Calculated properties

tetragonal ScTaBi [I4/mmm] / PET-OMAD-S (machine-learned potential) / volume of the unit cell (12 atoms) 258.7 Å³
orthorhombic Pd₄AuCuSn₂ [Amm2] / r2SCAN+rVV10 / volume of the unit cell 255.0 Å³ / number of formula units Z 2 / volume per atom 15.93 Å³